Simulation summary

Formula, Space group, Case, Functional, Mean-field Curie temperature from linear-response theory [K]
CoTaP, No. 62, transition: Curie, "r2SCAN linear response, mean field", 414
Cu3Au-type Ni3Mn, -, transition: Curie, "PBE linear response, mean field", 1040